DFT results

Compound & Symmetry & Method & Result & lab value \\
\hline
HfO2 & Pmn21 & r2SCAN & D$_{calc}$ 10.50 g cm⁻³; formation energy with respect to competing phases 42 meV atom⁻¹; cohesion energy 7.81 eV/atom & HfO2 (phase not stated): cohesive energy = 7.815 eV per atom (heats of formation); HfO2 (tetragonal, P42/nmc): density = 10 g/cm³ \\
Zn$_{2}$LaAs$_{2}$ & P-3m1 & PBEsol & electron-phonon resistivity at 300 K 44 μΩ-cm & - \\